Computed values

| compound | space group | method | result |
|---|---|---|---|
| SrCa3Sn4O12 | Pm | r²SCAN | conduction-band Fröhlich electron–phonon coupling constant 1.83; electron-polaron binding energy E$_b$ 118 meV; polaronic electron mass 0.57 m_e; Fröhlich polaron coupling constant for holes 5.32; binding energy of the hole polaron 361 meV; average LO phonon energy 63 meV |
| triclinic Er$_2$Zn(SO$_4$)$_2$(TeO$_3$)$_2$ | P-1 | r²SCAN | conduction-band Fröhlich electron–phonon coupling constant 5.58; Fröhlich polaron coupling constant for holes 7.85; average LO phonon energy 54 meV |
| monoclinic KNdPdO$_3$ | C2/m | r²SCAN | conduction-band Fröhlich electron–phonon coupling constant 2.36; electron-polaron binding energy E$_b$ 113 meV; polaronic electron mass 1.4 m_e; average LO phonon energy 46 meV |
| rhombohedral strontium nitride fluoride | R-3m | r²SCAN | conduction-band Fröhlich electron–phonon coupling constant 1.96; electron-polaron binding energy E$_b$ 95 meV; polaronic electron mass 0.55 m_e; average LO phonon energy 47 meV |
| orthorhombic MgTa$_2$N$_4$ | Cmcm | r²SCAN | conduction-band Fröhlich electron–phonon coupling constant 1.26; electron-polaron binding energy E$_b$ 90 meV; polaronic electron mass 1.0 m_e; Fröhlich polaron coupling constant for holes 0.891; binding energy of the hole polaron 64 meV; polaronic hole mass 0.54 m_e |
| monoclinic C$_3$H$_4$KN$_7$O | P2$_1$ | r2SCAN+rVV10 and r2SCAN | conduction-band Fröhlich electron–phonon coupling constant 7.23; average LO phonon energy 35 meV |
| tetragonal magnesium tin nitride | I-42d | r²SCAN | conduction-band Fröhlich electron–phonon coupling constant 0.392; electron-polaron binding energy E$_b$ 32 meV; polaronic electron mass 0.19 m_e; Fröhlich polaron coupling constant for holes 1.15; binding energy of the hole polaron 96 meV; polaronic hole mass 2.1 m_e |
| tetragonal Ca$_4$BiPO | I4mm | r²SCAN | conduction-band Fröhlich electron–phonon coupling constant 0.989; electron-polaron binding energy E$_b$ 33 meV; polaronic electron mass 0.35 m_e; Fröhlich polaron coupling constant for holes 1.26; binding energy of the hole polaron 42 meV; polaronic hole mass 0.61 m_e |
| monoclinic KLi$_2$(OH)$_3$ | P2$_1$/m | r2SCAN+rVV10 and r2SCAN | conduction-band Fröhlich electron–phonon coupling constant 3.57; electron-polaron binding energy E$_b$ 196 meV; polaronic electron mass 1.2 m_e; average LO phonon energy 52 meV |
| orthorhombic LaYGa$_2$O$_6$ | Pmc2$_1$ | r²SCAN | conduction-band Fröhlich electron–phonon coupling constant 1.84; electron-polaron binding energy E$_b$ 132 meV; polaronic electron mass 0.72 m_e; Fröhlich polaron coupling constant for holes 4.33; binding energy of the hole polaron 324 meV; polaronic hole mass 8.3 m_e |
| Ba2ZnSe3 | Pnma | r2SCAN+rVV10 and r2SCAN | conduction-band Fröhlich electron–phonon coupling constant 1.71; electron-polaron binding energy E$_b$ 39 meV; polaronic electron mass 0.66 m_e; Fröhlich polaron coupling constant for holes 2.22; binding energy of the hole polaron 52 meV |
| ScSnO2F | P4mm | r²SCAN | conduction-band Fröhlich electron–phonon coupling constant 1.81; electron-polaron binding energy E$_b$ 103 meV; polaronic electron mass 0.53 m_e; Fröhlich polaron coupling constant for holes 4.03; binding energy of the hole polaron 236 meV; average LO phonon energy 55 meV |